Computed values

formula  space group  theory  result
Sr2Au4GeSb3  P-4m2  r2SCAN+rVV10  unit-cell volume 243.6 Å³; number of formula units Z 1
tetragonal CoCuAl  I4mm, #107  PET-OMat-S (machine-learned potential)  unit-cell volume 71.65 Å³; number of atoms in the cell 6; volume per atom 11.94 Å³